Computed values

According to GGA-PBEsol, the (010) surface of beta-Ga2Se3 (space group Cc) (11.7 Å film) has a surface electron affinity χ of 4.13 eV.
At the r²SCAN level, Na2Mn3Cl8 (space group R-3m) shows a ρ_calc of 2.63 g/cm³, an energy above the convex hull of competing phases of -1 meV atom⁻¹ and a cohesive energy of the solid of 3.48 eV/atom.
At the r²SCAN level, Ce3O2N2Te (space group P-4m2) shows a formation energy of -2.48 eV/atom.
At the r²SCAN level, RbAc2CuSeS3 (space group Cmcm) shows a formation energy of -1.91 eV/atom.
According to PET-OMAD-S (machine-learned potential), GeSi4 (space group C2) has a formation energy of 0.01 eV/atom.
According to GGA-PBE, Na3BO3 (space group Cmcm) has a magnetic moment of 0.00 μ_B/atom.
At the r²SCAN+rVV10 level, Ag3TeI (space group Pmn21) shows a magnetic moment of 0.00 μ_B/atom.
According to GGA-PBE, Y2LuB6 (space group R-3m) has a transverse elastic wave velocity in the polycrystal of 4.937 km/s and a Debye temperature from elastic wave velocities of 709.0 K.
At the GGA-PBEsol level, Sc3PbS4 (space group Pm-3m) shows a formation energy of -1.42 eV/atom.
At the r²SCAN level, double perovskite NaLa2IrO6 shows a ρ_calc of 7.31 g/cm³, an energy above the convex hull of competing phases of -25 meV atom⁻¹ and a cohesive energy of the solid of 5.82 eV/atom.
At the LDA level, antifluorite Rb2S (space group Fm-3m) (under an applied pressure of 4 GPa) (remark: doubtful) shows a harmonic mean of the directional hole effective masses of 1.838 m0.
At the r²SCAN+rVV10 level, PbGe2Se3 (space group Ama2) shows a ρ_calc of 6.44 g/cm³, an energy above the convex hull of competing phases of 46 meV atom⁻¹ and a cohesive energy of the solid of 3.56 eV/atom.
At the HSEsol level, SrAuSb (space group P63/mmc) shows a calculated VBM–CBM gap of 0.00 eV.
According to rigid-ion Morse (force field), MgCaO2 (space group R-3m) has a softest optical mode frequency at q = 0 (negative if unstable) of 194.0 cm⁻¹.
According to r²SCAN, GaHf2N3 (space group R-3m) has a mean atomic volume of 13.3 Å³/atom.
At the GGA-PBE level, a (110)-oriented slab of Co (approximately 9 Å thick, with Pd on the outermost Co sites) shows a calculated VBM–CBM gap of 0.00 eV.